DFT results

Ta$_7$RuLa$_8$O$_{31}$N (space group P1, No. 1)
functional: DFT (r2SCAN)
total magnetic moment per formula unit: 0.00 μB

Al$_5$Bi$_2$Se$_8$Br$_5$ (space group P3m1, No. 156)
functional: r²SCAN+D4
total magnetic moment per formula unit: 0.00 μB

LiMnI3 (space group R-3)
functional: r²SCAN+rVV10
total magnetic moment per formula unit: 0.00 μB

Sc3Cu4 (space group I4/mmm)
functional: GAM
total magnetic moment per formula unit: 0.45 μB

CoCd$_6$ (space group R$\bar{3}$, No. 148)
functional: PBEsol+SOC
remark: another spin order may be lower
total magnetic moment per formula unit: 0.73 μB

Ba$_4$As$_2$Te (space group Cc, No. 9)
functional: r²SCAN+rVV10
total magnetic moment per formula unit: 0.00 μB

RhBe (space group Pm-3m)
functional: DFT-PBE
total magnetic moment per formula unit: 0.00 μB

Sr3Sb2O (space group P-62m)
functional: DFT (r2SCAN)
total magnetic moment per formula unit: 0.00 μB

BeGeV$_2$O$_8$ (space group P$\bar{4}$, No. 81)
functional: DFT (r2SCAN)
total magnetic moment per formula unit: 0.00 μB

Zn$_2$Pt$_2$LaEu (space group P$\bar{3}$m1, No. 164)
functional: DFT-PBEsol
remark: another spin order may be lower
total magnetic moment per formula unit: 6.98 μB

Mn$_2$Hg$_3$Te$_2$Cl$_6$ (space group P$\bar{3}$m1, No. 164)
functional: r²SCAN+rVV10
total magnetic moment per formula unit: 0.00 μB

carlfriesite (CaTe$_3$O$_8$)
functional: DFT (r2SCAN)
total magnetic moment per formula unit: 0.00 μB